Simulation summary

alpha-Ga2O3 / r2SCAN / volume of the conventional unit cell (hexagonal axes, 30 atoms): 289.2 Å³
ζ′-GaAg2 / rev-vdW-DF2 / volume of the conventional unit cell (Z = 3): 154.1 Å³